{"compound": "YCoIr", "space_group": "Imma", "method": "DFT (r2SCAN)", "magnetization M [μB per atom]": 0.6}
{"compound": "Ti10NbW3N14", "space_group": "P1", "method": "DFT (r2SCAN)", "magnetization M [μB per atom]": 0.0}
{"compound": "LiCrSe2", "system": "(11-20) film, about 7 Å thick ({110} on the underlying cubic axes), with Cu for the outermost Li", "method": "HSEsol", "magnetization M [μB per atom]": 0.8}
{"compound": "TlCuNpTe₃", "space_group": "Cmcm", "method": "r2SCAN+rVV10", "magnetization M [μB per atom]": 0.0}